Simulation summary

compound; symmetry; functional; remark; net moment [μB per atom]
Ca2LaPtO6; P2_1/c, #14; DFT-r2SCAN; -; 0.1
Cu2CdSnTe2S2; C2, #5; r2SCAN+rVV10; -; 0.0
CaCuMg14O16; Pmmm, #47; r2SCAN+U; -; 0.0
CsSrH3; Pm-3m, #221; DFT-r2SCAN; -; 0.0
Na2ZnSnO4; Pc, #7; DFT-r2SCAN; -; 0.0
Dy3PbB; Pm-3m; DFT-PBEsol; 4f moments left out; 0.0
Ba6Y3Cu6Co3O22; P2/m, #10; r2SCAN+U; -; 0.2
Cs2SrPu3O12; R-3m, #166; DFT-r2SCAN; -; 0.0
La2NiIrB2; P2_1, #4; DFT-PBEsol; -; 0.0
C13H15CuN3O5; Pc, #7; r2SCAN+rVV10; -; 0.0
ZrOsH3; Cmcm, #63; r2SCAN+rVV10; -; 0.0
La2Fe2Co15; R-3m, #166; DFT-r2SCAN; -; 1.6
Mg2Sn7Te10; R-3m, #166; DFT-r2SCAN; the magnetic order is undecided; 0.0
Sc3TiO2N2; P4/mmm; DFT-r2SCAN; -; 0.0
Rb4CdPu3O12; Im-3m, #229; r2SCAN+U; -; 0.0
ilmenite FeTiO3; -; r2SCAN+D4; -; 0.8